DFT results

| Formula | Space group | System | Method | Result |
|---|---|---|---|---|
| HgSnSe | Cmme | -1% biaxial strain in the (001) plane | r2SCAN+rVV10 | frequency of the lowest Γ-point optical mode (negative values denote imaginary frequencies) -35.23 cm⁻¹ |
| YIn3N4 | Pm-3m | neutral Va_N (next to 6 In), 32-atom cell, from the pure elements | PET-MAD-S 1.6 (machine-learned potential) | E_f 1.34 eV |
| Sc3Ru2Zn | P-3m1 | 99Ru Mössbauer parameters | r2SCAN meta-GGA | mean IS (vs. metallic Ru) 0.00 mm/s |
| VHP2O7 | P21 | - | r2SCAN+U | depth of the opposite-spin VBM below the overall VBM 1.79 eV; CBM offset between the two spin channels 1.27 eV |
| SrCu(SeO3)2 | C2/c | - | HSE06 hybrid DFT | high-frequency relative permittivity 3.20; RI 1.79; optical anisotropy Δn 0.216; sub-bandgap reflectance 0.080; electronic polarizability volume 15.5 Å³ per formula unit |
| Hf2Ge | I4/mcm | (100) slab, 13.1 Å film | HSE06 hybrid DFT | work function 2.88 eV |
| ordered AgIn0.5Al0.5O2 | P-3m1 | - | r2SCAN meta-GGA | compression modulus 145 GPa |
| TaRh2Cu | P4/mmm | - | r2SCAN meta-GGA | V/N 14.0 A^3/atom |
| Ti2AsN | R3m | - | r2SCAN meta-GGA | E_form -1.39 eV per atom |
| Rb2K2ZnP2 | R-3m | - | r2SCAN+rVV10 | calculated energy gap 1.12 eV |
| Ba2B12H12 | Fm-3 | - | r2SCAN meta-GGA | free-carrier plasma energy without interband screening 1.38 eV; ħω of the lowest plasmon 1.80 eV; width of the transparency window above the plasmon 0.12 eV; α_s (opaque sample) 74 %; T_vis of a 10 nm film 85 %; interband ε_2 averaged over 800–2500 nm 8.5 |
| lanthanum diarsenide | Cc | Va_La, site 4a at 0.39 0.2 0.21, in the growth that favours it most | r2SCAN with HSE06 band edges | formation energy with the Fermi level at midgap 2.22 eV |